First-principles data

formula & space group & theory & result \\
\hline
SrAl$_{2}$Ge$_{2}$O$_{8}$ & P-3, #147 & DFT-r2SCAN & computed direct band gap 4.68 eV \\
marcasite-type FeP2 & Pnnm & DFT-HSE06 & computed direct band gap 2.05 eV \\
RbKPt$_{2}$O$_{4}$ & Amm2, #38 & DFT-HSE06 & computed direct band gap 1.34 eV \\
BaVF$_{7}$ & P2$_{1}$/m, #11 & DFT-HSE06 & computed direct band gap 4.35 eV; bandgap calculated with spin–orbit coupling (SOC) 4.30 eV \\
C$_{20}$H$_{16}$Cl$_{2}$O$_{4}$S$_{2}$ & P-1, #2 & DFT-HSE06 & computed direct band gap 4.22 eV; bandgap calculated with spin–orbit coupling (SOC) 4.13 eV \\